Calculated properties

[DFT (r2SCAN)] γ-Ca2O4Si in #62, Si 2p level, reference: silicon, in space group 227: binding energy from the valence band top = 98.91 eV, binding energy shift = 0.12 eV, initial state part of the shift = -2.13 eV, screening part of the shift = 2.26 eV
[hybrid DFT (HSE06)] AsInTeZn in #160, Te 3d5/2 level: binding energy from the valence band top = 569.26 eV
[hybrid DFT (HSE06)] Ba3Si2B6O16 in P-1, Si 2p3/2 core level: binding energy from the valence band top = 99.23 eV
[hybrid DFT (HSE06)] Ba3V4O13 (barium vanadium oxide) in #15, V 2p3/2 level: binding energy from the valence band top = 513.96 eV
[DFT (r2SCAN)] luzonite-type In3GaAs4 in P-43m, As 3d core level, reference: arsenic, in space group 166: binding energy from the valence band top = 40.20 eV, binding energy shift = -1.50 eV, initial state part of the shift = -1.66 eV, screening part of the shift = 0.17 eV
[DFT (r2SCAN)] InGa7O12 (indium gallium oxide) in #2, Ga 2p level, reference: gallium, in space group 64: binding energy from the valence band top = 1115.39 eV, binding energy shift = -1.01 eV, initial state part of the shift = -3.20 eV, screening part of the shift = 2.19 eV
[DFT (r2SCAN)] BaCu3InS4 in Ama2, S 2p core level, reference: 2H-TaS2, in space group 194: binding energy from the valence band top = 161.82 eV, binding energy shift = 1.01 eV, initial state part of the shift = 0.53 eV, screening part of the shift = 0.48 eV
[DFT (r2SCAN)] α-Li2O, Li 1s level, reference: lithium, in space group 229: binding energy from the valence band top = 52.60 eV, binding energy shift = -2.10 eV, initial state part of the shift = -4.45 eV, screening part of the shift = 2.36 eV
[hybrid DFT (HSE06)] RbFe2Te3 in Cmcm, Te 3d5/2 core level: binding energy from the valence band top = 568.80 eV
[DFT (r2SCAN)] F2NP in #36, N 1s level, reference: TiN, in space group 225: binding energy from the valence band top = 396.14 eV, binding energy shift = -1.03 eV, initial state part of the shift = -3.89 eV, screening part of the shift = 2.85 eV
[DFT (r2SCAN)] Ba3SrTi4O12 (barium strontium titanium oxide) in #107, O 1s level, reference: IrO2, in space group 136: binding energy from the valence band top = 527.76 eV, binding energy shift = -2.24 eV, initial state part of the shift = -3.33 eV, screening part of the shift = 1.10 eV
[hybrid DFT (HSE06)] hexagonal NiO3Sr in #194, O 1s level: binding energy from the valence band top = 526.44 eV